Simulation summary

We ran r2SCAN meta-GGA on the (100) surface plane of cubic ScV2Al20 intermetallic (Fd-3m, cubic) (top layer 4 Al, then Al and, on the other side, top layer 2 Al, then ScAl4) and found that its mean specific surface energy is 1.16 J/m^2 and its azimuthally averaged mean surface stress (tensile > 0) is 2.8 N/m.
We ran DFT (PBEsol) on the (11-20) surface plane of rhombohedral rubidium lanthanum selenide (RbLaSe2) (R-3m, rhombohedral) (17.6-Å-thick slab) and found that its surface electron affinity χ is 2.35 eV.
We ran r2SCAN+rVV10 on orthorhombic lanthanum scandium telluride (LaScTe3) (Pnma, orthorhombic) and found that its shortest Sc–Te bond length is 2.83 angstrom and its shortest La–Te bond length is 3.32 angstrom.
We ran r2SCAN with HSE06 band edges on a substitutional Se impurity at the P site in alpha-cadmium diphosphide (on the 4a site, fractional coordinates 0.01, 0.73, 0.15) (remark: further charges may be stable) and found that its ε(+1/-1) − E_v is 1.44 eV and its E_c − ε(+1/-1) is 0.67 eV.
We ran r2SCAN meta-GGA on tetragonal ordered Ge0.5Si0.5S2 (I-4, tetragonal) (for T = 600 K) and found that its ω at 50% κ_ph accumulation is 54 cm⁻¹ and its ω at 90% κ_ph accumulation is 123 cm⁻¹.
When a substitutional Al impurity at the Si site in orthorhombic SmCsSiS4 (P212121, orthorhombic) is calculated with r2SCAN+rVV10 with HSE06 band edges, the photoluminescence linewidth at room temperature for recombination of a conduction-band electron with the defect in charge state 0 is 0.58 eV.
We ran r2SCAN meta-GGA on orthorhombic Zr6Co2Ni intermetallic (Immm, orthorhombic) and found that its magnetic moment is 0.10 μB per atom.
We ran r2SCAN+U on CrTi2(PO4)3 (C2/c) and found that its shortest P–O bond length is 1.52 angstrom, its shortest Ti–O bond length is 1.91 angstrom and its shortest Cr–O bond length is 2.09 angstrom.
When monoclinic PtSeS (C2/m, monoclinic) is calculated with r2SCAN+rVV10, the B/G ratio is 1.88, the longitudinal sound velocity is 3.10 km s⁻¹, the transverse speed of sound is 1.73 km s⁻¹, the mean sound velocity v_m is 1.93 km s⁻¹, the Debye temperature (Θ_D) is 207 K and the minimal lattice thermal conductivity (k_min) is 0.47 W/m·K.
When cubic francium lithium thallium fluoride (Fr2LiTlF6) (Fm-3m, cubic) is calculated with r2SCAN shifted to the HSE06 gap, the RI (long-wavelength limit) is 1.63, the optical dielectric constant is 2.65, the real refractive index (589 nm) is 1.65, the Abbe value is 53, the direct absorption onset at α = 1 μm⁻¹ is 5.29 eV and the calculated absorption onset relative to the band gap is 0.13 eV.
We ran r2SCAN meta-GGA on tetragonal gadolinium yttrium vanadium oxide (GdYV2O8) (I-4m2, tetragonal) and found that its mean net atomic charge of Gd from Bader analysis is 2.25 e, its mean net atomic charge of Y from Bader analysis is 2.32 e, its mean net atomic charge of V from Bader analysis is 2.27 e and its mean net atomic charge of O from Bader analysis is -1.14 e.
When orthorhombic ScHfZn6 intermetallic (Amm2, orthorhombic) is calculated with r2SCAN meta-GGA, the ρλ along the worst axis is 23.3 ×10⁻¹⁶ Ω m².
We ran r2SCAN+rVV10 on Pnma YF3(010) on I4/mmm Ba3In2O6(001) and found that its interfacial work of separation is 0.435 J/m^2, its shortest film–substrate distance is 2.72 angstrom and its interfacial dipole shift is 0.153 eV.
When rhombohedral NiClF2 (R-3m, rhombohedral) is calculated with r2SCAN+U+rVV10, the net magnetization is 0.26 T and the degree of spin polarisation at the Fermi energy is -4 %.
We ran HSE06 hybrid DFT on monoclinic Ag3O8C2 (P21/c, monoclinic) and found that its maximum absolute local magnetic moment on Ag (atomic-sphere integration) is 0.24 μB and its maximum absolute local magnetic moment on O (atomic-sphere integration) is 0.11 μB.
When Cu3I2Cl (Imm2) is calculated with r2SCAN+rVV10 shifted to the HSE06 gap, the RI (long-wavelength limit) is 2.24, the optical dielectric constant is 5.01, the real refractive index (589 nm) is 2.35, the Δn (long-wavelength limit) is 0.010, the Δn at 589 nm is 0.011 and the direct absorption onset at α = 1 μm⁻¹ is 2.55 eV.